First-principles data

[DFT-r2SCAN] In4Pd4Mg3 [No. 71]: unit-cell volume = 416.2 Å³, number of formula units Z = 2, volume per atom = 18.92 Å³
[DFT-r2SCAN] SnPtIr5Ta [No. 123]: unit-cell volume = 122.1 Å³, number of formula units Z = 1
[DFT-HSE06] ZrNa2SO6 [No. 148]: unit-cell volume (hexagonal axes) = 302.2 Å³, number of formula units Z = 3
[PET-MAD-S 1.6 (machine-learned potential)] hcp Sc: unit-cell volume (2 atoms) = 50.46 Å³
[DFT-HSE06] ZnMgO2 [No. 115]: unit-cell volume = 95.12 Å³, number of formula units Z = 2
[MS1] Na2CsBN2 [No. 139]: unit-cell volume = 202.0 Å³, number of formula units Z = 2
[r²SCAN+rVV10] IrCo3Ge4 [No. 12]: unit-cell volume (Z = 2) = 217.7 Å³
[r²SCAN+SOC] Mo4V [No. 12]: unit-cell volume (Z = 2) = 151.5 Å³
[SevenNet-0 (machine-learned potential)] TiNbCrN3 [P3m1]: unit-cell volume = 59.27 Å³, number of atoms in the cell = 6
[MACE-MPA-0 (machine-learned potential)] ZnBe3S2Se2 [No. 156]: unit-cell volume (Z = 1) = 141.1 Å³, volume per atom = 17.64 Å³
[DFT-HSE06] Sr3TeO6 [P-1]: unit-cell volume (50 atoms) = 730.0 Å³
[DFT-r2SCAN] Al4Ga3 [No. 71]: unit-cell volume (Z = 2) = 230.0 Å³
[PET-MAD-S 1.6 (machine-learned potential)] Nb2TiYGe2 [No. 99]: unit-cell volume = 116.2 Å³, number of formula units Z = 1, volume per atom = 19.37 Å³
[optPBE-vdW] ordered Mg0.4Hg0.2Zn0.4O [No. 160]: unit-cell volume (hexagonal axes) = 400.5 Å³, number of atoms in the cell = 30, volume per atom = 13.35 Å³
[DFT-r2SCAN] TiSi3O8 [No. 42]: unit-cell volume (Z = 4) = 922.1 Å³
[WC] SrCaMgS3 [C2/c]: unit-cell volume (Z = 4) = 534.4 Å³
[DFT-PBE] GaInO3 [No. 161]: unit-cell volume (hexagonal axes, Z = 6) = 349.1 Å³
[DFT-r2SCAN] Hf4C3P [R-3m]: unit-cell volume (hexagonal axes) = 330.5 Å³, number of formula units Z = 3
[MACE-MPA-0+D3(BJ) (machine-learned potential)] In2Ga2AsBi3 [No. 160]: unit-cell volume (hexagonal axes, Z = 3) = 775.1 Å³, volume per atom = 32.30 Å³
[MACE-MPA-0 (machine-learned potential)] PtIrGe2 [No. 31]: unit-cell volume (8 atoms) = 130.4 Å³
[DFT-PBE] NbGe2 [No. 63]: unit-cell volume (12 atoms) = 203.5 Å³
[DFT-r2SCAN] Sc6Al2N [Fm-3m]: unit-cell volume = 697.0 Å³, number of formula units Z = 4
[r²SCAN+rVV10] ordered Mg0.25Zn0.75Te [No. 121]: unit-cell volume = 471.4 Å³, number of atoms in the cell = 16, volume per atom = 29.46 Å³
[rigid-ion Morse (force field)] SiO2 [No. 72]: unit-cell volume (36 atoms) = 434.7 Å³